First-principles data

When KNa2Bi (Fm-3m) is calculated with DFT-LDA, the cell volume (Z = 4) is 449.8 Å³.
When MgV4GaC2 (P-6m2) is calculated with r2SCAN+SOC, the volume of the unit cell is 99.90 Å³ and the number of atoms in the cell is 8.